| Formula | Space group | System | Method | Calculated energy gap [eV] |
|---|---|---|---|---|
| La₆AgSi₂ | #71 | - | r²SCAN | 0.00 |
| SrLaAuSe₃ | #63 | - | HSE06 | 2.07 |
| Tl₂MnCr₂Te₆ | #12 | - | HSE06 | 0.00 |
| manganese aluminum (MnAl) | #221 | biaxial ε_∥ = -1%, (111) plane | HSE06 | 0.00 |